Computed values

With r2SCAN+U, we obtain for monoclinic Pd2NiNa2O6 in C2/m, monoclinic a calculated minimum direct energy gap of 1.58 eV. With HSE06, we obtain for trigonal SnInAsSe in P3m1, trigonal a calculated minimum direct energy gap of 0.61 eV, a calculated E_g (with SOC) of 0.47 eV and a calculated smallest direct gap including spin–orbit coupling (SOC) of 0.59 eV.